DFT results

Fe2RhAu (space group I4/mmm) by r2SCAN+SOC -> magnetocrystalline anisotropy constant 1.23 MJ/m³, anisotropy energy E_ani 0.21 meV per magnetic atom, anisotropy field Ba 2.1 T, magnetic hardness parameter κ 0.84, theoretical (BH)_max 440 kJ/m³, spin part of the magnetisation 1.49 T